Computed values

Calculations on Dy on Cu's site in Dy3CuGeSe7 [P63] with r2SCAN with HSE06 band edges (remark: further charges may be stable; 4f levels left out) yield an ε(2+/0) − E<sub>v</sub> of 1.84 eV and an E<sub>c</sub> − ε(2+/0) of 0.19 eV.
Calculations on RbSr2NbO5 [Immm] with r²SCAN yield a VB1–VB2 splitting of 0.14 eV.
Calculations on the (010) surface plane of CoFeSi [C2/m] with r²SCAN yield a surface energy per unit area of 2.09 J m-2.
With r2SCAN+rVV10 with HSE06 band edges, we obtain for an O atom occupying an I lattice site (O<sub>I</sub>) in RbI<sub>3</sub> [Pnma] (4c (0.34, 0.25, 0.35)) a ZPL (e⁻ capture at q = 0) of 1.48 eV, a structural relaxation energy after a defect of charge 0 captures an electron of 0.39 eV, an avg. phonon energy (e⁻ capture at q = 0) of 11 meV, a lower bound on the HR factor for electron capture at charge 0 of 36.4, a classical barrier for nonradiative electron capture in the 0 charge state of 0.76 eV and an E<sub>em</sub> (radiative e⁻ capture, initial charge 0) of 1.09 eV.
Calculations on InLaCa<sub>2</sub> [P4/mmm] with r²SCAN yield a bulk elastic modulus of 32 GPa.
With GGA-PBEsol, we obtain for MoNbHfN<sub>3</sub> [P312] a lowest ω<sub>opt</sub>(Γ) (< 0 if imaginary) of 145.4 cm⁻¹, a 300 K lattice-scattering resistivity in the basal plane of 19.55 μΩ cm, a ρ<sub>c</sub> (phonon-limited, 300 K) of 29.33 μΩ cm, a λ of 0.180 and an electron MFP at 300 K of 16.11 nm.
With GW (G0W0@HSE06), we obtain for ZnIn2SnAs4 [I-42m] a theoretical lowest direct bandgap of 0.66 eV, a Z(VBM) of 0.75, a CBM quasiparticle weight Z of 0.77, a theoretical band gap with SOC of 0.56 eV and a theoretical direct gap E<sub>g</sub>,dir with spin-orbit coupling included of 0.56 eV.
With r²SCAN, we obtain for Y<sub>4</sub>N<sub>2</sub>Te<sub>3</sub> [Pnna] a formation enthalpy of -1.82 eV per atom.
Calculations on SnPd<sub>2</sub>Sr<sub>5</sub> [I4/mcm] with r²SCAN yield a formation enthalpy of -0.60 eV per atom.
With DFT-LDA, we obtain for HfScP<sub>2</sub> [P4/mmm] an average DOS within approximately ±0.2 eV of the Fermi level of 0.342 states/eV per atom and an avg. Fermi velocity v<sub>F</sub> of 7.202 10⁵ m/s.
Calculations on HgC<sub>2</sub>NH<sub>2</sub>I<sub>2</sub> [P-1] with r2SCAN+rVV10 yield an average QTAIM atomic volume of Hg of 25.7 Å^3, an average QTAIM atomic volume of C of 9.9 Å^3, an average QTAIM atomic volume of N of 14.1 Å^3, an average QTAIM atomic volume of H of 6.5 Å^3 and an average QTAIM atomic volume of I of 48.9 Å^3.
Calculations on the Si-H pair (Si<sub>Ga</sub>–H<sub>i</sub>) in CuAu-type In<sub>0.5</sub>Ga<sub>0.5</sub>As (ordered arrangement of the alloy atoms) with r²SCAN (remark: Si_Ga–H_i(+2) can rearrange into a lower defect) yield an ε(2+/0) − E<sub>v</sub> of 0.06 eV.
Calculations on PbSe(100) grown on AlInP<sub>2</sub>(100) [zincblende (110)] with r2SCAN+rVV10 yield an ideal work of separation (W<sub>sep</sub>) of 0.70 J m-2, a smallest cross-interface atomic separation of 2.41 Å and a dipole-induced potential shift at the interface of -0.72 eV.
Calculations on a Ni atom occupying a Mg lattice site (Ni<sub>Mg</sub>) in MgCaBaSbP [Cmc2<sub>1</sub>] with r2SCAN+rVV10 with HSE06 band edges yield an ε(+/0) − E<sub>v</sub> of 0.06 eV, a donor ionization energy (+/0) of 1.24 eV, an acceptor ionization energy (0/-) of 0.75 eV and an E<sub>c</sub> − ε(0/-) of 0.55 eV.
With r²SCAN, we obtain for Sr2CaWO6 [Fm-3m] a W 5d orbital occupancy per atom of 3.0, a W 5d-band center vs. VBM (occupied states) of -4.17 eV, an O 2p orbital occupancy per atom of 5.1 and an O 2p-band center vs. VBM (occupied states) of -1.97 eV.
Calculations on Ga<sub>2</sub>CoFe<sub>5</sub> [Pbam] (ε_[100] = -0.5%, uniaxial) with GGA-PBEsol yield an a-axis length of 5.068 Å, a lattice parameter b of 10.17 Å, a cell length c of 3.592 Å, a ρ of 8.570 g/cc, a nearest-neighbor distance averaged over all atoms of 2.507 Å and a d<sub>min</sub>(Fe–first shell) of 2.511 Å.